Calculated properties

Within DFT-HSE06, IrFeY2O7 (Imma, orthorhombic) is found to have a magnitude of the largest Fe magnetic moment within atomic spheres of 4.02 μ_B, a magnitude of the largest Ir magnetic moment within atomic spheres of 0.91 μ_B and a magnitude of the largest O magnetic moment within atomic spheres of 0.20 μ_B.

Within DFT-HSE06, rruffite (Ca2Cu(AsO4)2·2H2O) is found to have a magnitude of the largest Cu magnetic moment within atomic spheres of 0.78 μ_B.

Within DFT-HSE06, SnRhCrO6 (P4_2nm, tetragonal) is found to have a magnitude of the largest Cr magnetic moment within atomic spheres of 1.85 μ_B, a magnitude of the largest Rh magnetic moment within atomic spheres of 0.55 μ_B and a magnitude of the largest O magnetic moment within atomic spheres of 0.12 μ_B.

Within DFT-HSE06, NiCa2IO6 (P2_1/c, monoclinic) is found to have a magnitude of the largest Ni magnetic moment within atomic spheres of 1.63 μ_B.

K2NiCO7P (P2_1/m, monoclinic) was studied in DFT-HSE06, where its magnitude of the largest Ni magnetic moment within atomic spheres equals 1.21 μ_B.

Within DFT-HSE06, Nb16Li15O48 (R3, rhombohedral) is found to have a magnitude of the largest O magnetic moment within atomic spheres of 0.11 μ_B.

Within DFT-HSE06, UCs2I2Cl4 (I4/mmm, tetragonal) is found to have a magnitude of the largest U magnetic moment within atomic spheres of 1.86 μ_B.

Within DFT-HSE06, IrMnO4 (Pnc2, orthorhombic) is found to have a magnitude of the largest Mn magnetic moment within atomic spheres of 2.84 μ_B, a magnitude of the largest Ir magnetic moment within atomic spheres of 0.51 μ_B and a magnitude of the largest O magnetic moment within atomic spheres of 0.14 μ_B.

Within DFT-HSE06, MnAgBrCl6 (C2, monoclinic) is found to have a magnitude of the largest Mn magnetic moment within atomic spheres of 3.75 μ_B, a magnitude of the largest Ag magnetic moment within atomic spheres of 0.40 μ_B and a magnitude of the largest Cl magnetic moment within atomic spheres of 0.17 μ_B.

Within DFT-HSE06, V2MnO6 (C2/m, monoclinic) is found to have a magnitude of the largest Mn magnetic moment within atomic spheres of 4.13 μ_B and a magnitude of the largest V magnetic moment within atomic spheres of 0.11 μ_B.

SrVP2O8 (P-1, triclinic) was studied in DFT-HSE06, where its magnitude of the largest V magnetic moment within atomic spheres equals 0.79 μ_B.

rhombohedral perovskite CuLaO3 was studied in DFT-HSE06, where its magnitude of the largest Cu magnetic moment within atomic spheres equals 0.98 μ_B.

Within DFT-HSE06, Li5Ni4AlO10 (P1) is found to have a magnitude of the largest Ni magnetic moment within atomic spheres of 0.90 μ_B and a magnitude of the largest O magnetic moment within atomic spheres of 0.12 μ_B.

WRbCs2F6 (Fm-3m, cubic) was studied in DFT-HSE06, where its magnitude of the largest W magnetic moment within atomic spheres equals 1.49 μ_B.

V2CuCaBa2F14 (C2/c, monoclinic) was studied in DFT-HSE06, where its magnitude of the largest V magnetic moment within atomic spheres equals 1.51 μ_B and its magnitude of the largest Cu magnetic moment within atomic spheres equals 0.82 μ_B.

Within DFT-HSE06, Fe4B6O12S (Cm, monoclinic) is found to have a magnitude of the largest Fe magnetic moment within atomic spheres of 3.34 μ_B.

Zn2MnAs2O8 (P-1, triclinic) was studied in DFT-HSE06, where its magnitude of the largest Mn magnetic moment within atomic spheres equals 4.15 μ_B.

U2Cs3Ge2O11 (P2_1/c, monoclinic) was studied in DFT-HSE06, where its magnitude of the largest U magnetic moment within atomic spheres equals 0.84 μ_B.

Within DFT-HSE06, FeZn2TeO6 (P1, triclinic) is found to have a magnitude of the largest Fe magnetic moment within atomic spheres of 3.43 μ_B.

Within DFT-HSE06, ScMnF5 (C2/c, monoclinic) is found to have a magnitude of the largest Mn magnetic moment within atomic spheres of 4.18 μ_B.

Within DFT-HSE06, ZnMo8O10 (I41) is found to have a magnitude of the largest Mo magnetic moment within atomic spheres of 1.07 μ_B.

Within DFT-HSE06, NpRb2O2Cl4 (C2/m, monoclinic) is found to have a magnitude of the largest Np magnetic moment within atomic spheres of 0.81 μ_B.

graftonite-type Mn3P2O8 was studied in DFT-HSE06, where its magnitude of the largest Mn magnetic moment within atomic spheres equals 4.22 μ_B.

Within DFT-HSE06, VRbOF3 (Pbam, orthorhombic) is found to have a magnitude of the largest V magnetic moment within atomic spheres of 0.73 μ_B and a magnitude of the largest O magnetic moment within atomic spheres of 0.11 μ_B.

MnMgCs2Br6 (R-3m, rhombohedral) was studied in DFT-HSE06, where its magnitude of the largest Mn magnetic moment within atomic spheres equals 4.56 μ_B.

Within DFT-HSE06, Cr2ZnGeO6 (R3, rhombohedral) is found to have a magnitude of the largest Cr magnetic moment within atomic spheres of 2.50 μ_B.

Within DFT-HSE06, MnFr2F4 (I4/mmm, tetragonal) is found to have a magnitude of the largest Mn magnetic moment within atomic spheres of 4.23 μ_B.

Within DFT-HSE06, Rb2GeVF6 (Fm-3m, cubic) is found to have a magnitude of the largest V magnetic moment within atomic spheres of 2.28 μ_B.

Within DFT-HSE06, CrGeNbO6 (P42nm) is found to have a magnitude of the largest Cr magnetic moment within atomic spheres of 2.44 μ_B.

Within DFT-HSE06, Na2AgMnF8 (Cmmm) is found to have a magnitude of the largest Mn magnetic moment within atomic spheres of 2.53 μ_B, a magnitude of the largest Ag magnetic moment within atomic spheres of 0.57 μ_B and a magnitude of the largest F magnetic moment within atomic spheres of 0.11 μ_B.

Within DFT-HSE06, Au3PbO6 (C2/m, monoclinic) is found to have a magnitude of the largest Pb magnetic moment within atomic spheres of 0.15 μ_B and a magnitude of the largest O magnetic moment within atomic spheres of 0.13 μ_B.

Within DFT-HSE06, MnAg3Cl8 (C2/m, monoclinic) is found to have a magnitude of the largest Mn magnetic moment within atomic spheres of 4.47 μ_B, a magnitude of the largest Ag magnetic moment within atomic spheres of 0.41 μ_B and a magnitude of the largest Cl magnetic moment within atomic spheres of 0.26 μ_B.